DFT results

Formula  Theory  Result
cubic BP(110)/cubic C(110)  r²SCAN+rVV10  shortest distance across the interface 1.61 angstrom
Pm-3m LuPd(100) on Fm-3m CaO(100)  r²SCAN+rVV10  shortest distance across the interface 2.35 angstrom; interfacial dipole energy 3.72 eV
cubic Cu3NbS4(110)/tetragonal CuGaS2(110)  r²SCAN+rVV10  shortest distance across the interface 2.18 angstrom
trigonal SiO2(10-10)/hexagonal AlN(10-10), lattice match 2  r²SCAN+rVV10  shortest distance across the interface 1.73 angstrom